Calculated properties

[r²SCAN] CaMg2Bi2 [P-3m1, no. 164]: cell volume V = 150.6 Å³, number of formula units Z = 1
[r²SCAN] ScNbO4 [P-4m2, no. 115]: volume of the unit cell = 63.55 Å³, number of formula units Z = 1